Calculated properties

Formula	Symmetry	Theory	Remark	Unit-cell volume [Å³]	Number of atoms in the cell
PtCd$_{4}$	No. 68	MS-B86bl	doubtful	481.1	20